Compound	Space group	Functional	Remark	Result
chalcopyrite AlCuTe2	-	r²SCAN	-	cell volume V (Z = 4) 437.8 Å³
Ta5W4	I4/mmm	r²SCAN+rVV10	-	cell volume V (18 atoms) 303.1 Å³
InLiSeTe	R3m, rhombohedral	PET-OMat-S (machine-learned potential)	-	cell volume V (hexagonal axes) 370.5 Å³; number of atoms in the cell 12
SnSe3	P2_1/m, monoclinic	rMS-RPBEl	doubtful: it relaxed to a cell whose proportions differ from the given one's by over 8%	cell volume V (8 atoms) 252.8 Å³
Mn2ZnO3	P-4m2, tetragonal	HSE06	-	cell volume V (Z = 2) 152.5 Å³
Ag3CsSe2	C2/m, monoclinic	PBEsol	-	cell volume V (24 atoms) 599.1 Å³; volume per atom 24.96 Å³
ZnMgSi2Sb4	I-4, tetragonal	LDA	-	cell volume V 445.4 Å³; number of formula units Z 2
V3Mn3Ag2O12	C2/c, monoclinic	r²SCAN	-	cell volume V (80 atoms) 975.2 Å³
AuCu4PO4	I-4, tetragonal	r²SCAN+rVV10	-	cell volume V (20 atoms) 262.0 Å³
AlSO4F	I2_12_12_1, orthorhombic	r²SCAN	-	cell volume V (Z = 4) 312.5 Å³; volume per atom 11.16 Å³
Hf3C2N	P-3m1	HSE06	-	cell volume V (6 atoms) 73.28 Å³
V2MnSi	Fm-3m	MACE-MPA-0 (machine-learned potential)	-	cell volume V (Z = 4) 191.8 Å³; volume per atom 11.98 Å³